Calculations on orthorhombic TiP2S6 (100) on a trigonal BaSb2O6 (10-12) substrate with r2SCAN+rVV10 with HSE06 band edges yield a valence offset (film less substrate) of 2.10 eV and a conduction offset (film less substrate) of -0.44 eV.

Calculations on cubic ScNiBi (110) on a tetragonal NbO2 (100) substrate with r2SCAN+rVV10 with HSE06 band edges yield a valence offset (film less substrate) of 1.13 eV and a conduction offset (film less substrate) of -0.18 eV.

With r2SCAN+rVV10 with HSE06 band edges, we obtain for cubic MnS (100) on a tetragonal BaSe3 (001) substrate a valence offset (film less substrate) of 1.20 eV and a conduction offset (film less substrate) of 2.17 eV.

With r2SCAN+rVV10 with HSE06 band edges, we obtain for hexagonal GaN (0001)A on a rhombohedral MoS2 (0001) substrate a valence offset (film less substrate) of -2.01 eV and a conduction offset (film less substrate) of -0.219 eV.

Calculations on Immm Na2PtO2(011) on Pmc21 AlGaN2(010) [wurtzite (10-10)] with r2SCAN+rVV10 with HSE06 band edges yield a valence offset (film less substrate) of -0.13 eV and a conduction offset (film less substrate) of -1.33 eV.

With r2SCAN+rVV10 with dielectric-dependent hybrid r2SCAN band edges, we obtain for tetragonal CuAlSe2 (110) on a cubic SiGe (110) substrate (remark: not checked against measurements) a valence offset (film less substrate) of -1.21 eV.

Calculations on tetragonal Dy2O2Te (101) on a TiO2 (110) (P4_2/mnm) substrate with r2SCAN+rVV10 with HSE06 band edges (remark: 4f levels left out) yield a valence offset (film less substrate) of 3.04 eV and a conduction offset (film less substrate) of 1.33 eV.